{"compound": "monoclinic La2Pd7PtAl6", "space_group": "Pm", "method": "r2SCAN", "E_f [eV atom⁻¹]": -0.94}
{"compound": "Sr2ErRuO6", "space_group": "P21/c", "system": "at 300 K", "method": "r2SCAN", "frequency at which the normalised accumulated lattice thermal conductivity reaches 50% [cm-1]": 60, "frequency at which the normalised accumulated lattice thermal conductivity reaches 90% [cm-1]": 167}
{"compound": "monoclinic La2GaN3", "space_group": "C2/c", "system": "temperature: 300, mass of: La, mass: 87.6", "method": "Boltzmann equation in r²SCAN, with La's mass set to 87.6", "relative coherence contribution to the lattice thermal conductivity at 300 K (BTE, r2SCAN, one element's mass changed) [%]": 17.67, "relative weight of four-phonon processes in the scattering of heat-conducting phonons at 300 K after changing the mass of one atomic species (r2SCAN Boltzmann transport) [%]": 8.4, "phonon MFP at 50% κ_L accumulation at 300 K from the r2SCAN BTE with the atomic mass of one element modified [nm]": 26.2, "κ_ph,a (300 K, r2SCAN BTE, modified mass for one atomic species) [W m⁻¹ K⁻¹]": 3.04, "b-axis lattice thermal conductivity at 300 K (BTE, r2SCAN) with the atomic mass of one element changed [W m⁻¹ K⁻¹]": 3.01, "r²SCAN Boltzmann transport lattice thermal conductivity κ_lat along c at 300 K with an artificial mass for one element [W m⁻¹ K⁻¹]": 3.23}
{"compound": "monoclinic Fr4Be3O5", "space_group": "C2/c", "method": "r2SCAN", "shortest Be–O distance [Å]": 1.55, "shortest Fr–O distance [Å]": 2.97}
{"compound": "hexagonal KCuTe", "space_group": "P-6m2", "method": "r²SCAN+rVV10", "E_hull [meV/atom]": 10, "cohesive energy E_c [eV atom⁻¹]": 3.20, "mass per unit volume [g/cm³]": 4.53, "heat of formation with spin-orbit effects included [eV atom⁻¹]": -0.672}
{"compound": "chalcopyrite copper aluminium diselenide", "method": "PBEsol, with HSE06's band energies", "acoustic phonon contribution to electron resistivity (to the nearest 5%) [%]": 0.00, "electron momentum scattering time [fs]": 100, "electron mobility along the highest-mobility axis (full matrix elements) [cm² V⁻¹ s⁻¹]": 1100, "magnitude of the Seebeck coefficient at an electron concentration of 10¹⁸ cm⁻³ in that model [μV K⁻¹]": 230, "electron density-of-states effective mass (HSE06) [m0]": 0.16, "in-plane (basal) mobility of electrons in a uniaxial crystal [cm² V⁻¹ s⁻¹]": 1000}
{"compound": "orthorhombic ordered Ba2.5Sr0.5As2", "space_group": "Immm", "method": "r²SCAN+rVV10", "barium 5d density of states at the Fermi energy per eV per barium atom": 0.005, "strontium 4d density of states at the Fermi energy per eV per strontium atom": 0.003, "arsenic 4s density of states at the Fermi energy per eV per arsenic atom": 0.001, "arsenic 4p density of states at the Fermi energy per eV per arsenic atom": 0.037}
{"compound": "hexagonal W3Ta2C5", "space_group": "P-6m2", "method": "r²SCAN-L", "average volume per atom [Å3/atom]": 10.9}
{"compound": "orthorhombic K4Br2ClF", "space_group": "Imma", "method": "r²SCAN+rVV10", "per-atom electron population of the occupied K(3p) states": 6.0, "occupied K 3p band center relative to the valence band maximum [eV]": -11.74, "per-atom electron population of the occupied Br(4p) states": 5.8, "occupied Br 4p band center relative to the valence band maximum [eV]": -0.75, "per-atom electron population of the occupied Cl(3p) states": 5.8, "occupied Cl 3p band center relative to the valence band maximum [eV]": -1.56}
{"compound": "D023 Pd3Tl", "system": "free holes", "method": "r²SCAN + spin-orbit coupling", "remark": "The undoped crystal's own electrons and holes change the coefficient by 10 μV/K or more up to 10²¹ per cm³ at 300 K, up to 10²¹ at 600 K and up to 10²¹ at 900 K, and the second set's often at heavier doping and lower temperature too. Those values, of which some even have their sign reversed, hang on the overlap, and on giving electrons and holes the same relaxation time", "thermoelectric power (TEP) at 600 K with doping of 1e+18 per cubic centimetre [μV K⁻¹]": 3, "thermoelectric power (TEP) at 600 K with doping of 1e+19 per cubic centimetre [μV K⁻¹]": 3, "thermoelectric power (TEP) at 600 K with doping of 1e+20 per cubic centimetre [μV K⁻¹]": 3, "thermoelectric power (TEP) at 600 K with doping of 1e+21 per cubic centimetre [μV K⁻¹]": 3}
{"compound": "A15 triniobium aluminide", "space_group": "Pm-3n", "method": "HSEsol", "total magnetic moment per atom [μB/atom]": 0.00}
{"compound": "orthorhombic Zr2Ti", "space_group": "Pnma", "method": "r2SCAN", "V_zz at the Ti nucleus [×10²¹ V/m²]": 1.48, "Ti-site field-gradient asymmetry parameter": 0.71, "magnitude of the Ti quadrupole coupling constant [MHz]": 8.86, "highest pure quadrupole resonance frequency of titanium [MHz]": 1.80}
{"compound": "Ag2GeS2Te", "space_group": "Imm2", "system": "(100) surface, 4.1 Å film", "method": "r2SCAN", "calculated band-gap energy [eV]": 1.67}
{"compound": "tetragonal V2Rh2Pd", "space_group": "P4/mbm", "method": "r2SCAN", "vanadium 3d density of states at the Fermi energy per eV per vanadium atom": 1.10, "rhodium 4d density of states at the Fermi energy per eV per rhodium atom": 0.32, "palladium 4d density of states at the Fermi energy per eV per palladium atom": 0.33}
{"compound": "monoclinic InSbS", "space_group": "C2/m", "system": "point defect N_S", "method": "r²SCAN+rVV10 with HSE06 band edges", "E(0/-) - E_VBM [eV]": 0.07, "E_CBM - E(0/-) [eV]": 1.34}
{"compound": "rhombohedral Li6WO6", "space_group": "R-3", "method": "PBEsol", "remark": "without LO-TO splitting", "highest Γ-point phonon frequency [cm-1]": 776}
{"compound": "hexagonal ZnInHfN3", "space_group": "P63mc", "method": "r2SCAN", "mass per unit volume [g/cm³]": 8.39, "cohesive energy E_c [eV atom⁻¹]": 4.72, "N(E_F) [per eV per atom]": 0.015}
{"compound": "orthorhombic YWN3", "space_group": "Ama2", "system": "at 300 K", "method": "r2SCAN", "a-axis phonon thermal conductivity κ_ph [W m⁻¹ K⁻¹]": 10, "b-axis lattice thermal conductivity [W m⁻¹ K⁻¹]": 4.6, "phonon thermal conductivity parallel to c [W m⁻¹ K⁻¹]": 3.5}
{"compound": "tetragonal WCo4Al3", "space_group": "I4/mmm", "method": "PBEsol", "wavenumber of the lowest-lying optical phonon at the Brillouin zone centre (negative if imaginary) [cm-1]": 166.8}
{"compound": "monoclinic Cs2Rb3Na2Ag8V5O20", "space_group": "C2", "method": "HSE06", "calculated band-gap energy [eV]": 3.14}
{"compound": "tetragonal CuZnO2", "space_group": "P-4m2", "method": "r²SCAN+U", "E_f [eV atom⁻¹]": -1.13}
{"compound": "orthorhombic Ca2CuN", "space_group": "Cmcm", "method": "r2SCAN", "modulus of rigidity (G) [GPa]": 32.2, "Young's modulus [GPa]": 80.9, "Poisson coefficient": 0.26, "mass per unit volume [g/cm³]": 3.43, "bulk modulus [GPa]": 54.1, "universal elastic anisotropy index": 0.24}
{"compound": "Zr3Pt4Sb4", "space_group": "I-42m", "method": "r2SCAN", "bulk/shear modulus ratio": 2.33, "longitudinal sound velocity [km s⁻¹]": 4.40, "speed of sound (transverse waves) [km s⁻¹]": 2.30, "average acoustic velocity [km s⁻¹]": 2.57, "Debye temperature [K]": 269, "minimum phonon thermal conductivity [W m⁻¹ K⁻¹]": 0.62}
{"compound": "orthorhombic ordered Sr2.5Ca0.5AlO4F", "space_group": "Fmm2", "system": "free holes", "method": "HSE06 + spin-orbit coupling", "thermoelectric power (TEP) at 600 K with doping of 1e+18 per cubic centimetre [μV K⁻¹]": 745, "thermoelectric power (TEP) at 600 K with doping of 1e+19 per cubic centimetre [μV K⁻¹]": 547, "thermoelectric power (TEP) at 600 K with doping of 1e+20 per cubic centimetre [μV K⁻¹]": 350, "thermoelectric power (TEP) at 600 K with doping of 1e+21 per cubic centimetre [μV K⁻¹]": 158}